r2SCAN predicts that the (100) surface of V7Al45 in C2/m (ending in half a plane of Al over Al, V2Al2, 2 Al, 2 Al, 2 Al, Al, VAl, Al, 2 Al, 2 Al, 2 Al, V2Al2, Al, 2 Al and 2 Al) has a work function of 4.26 eV.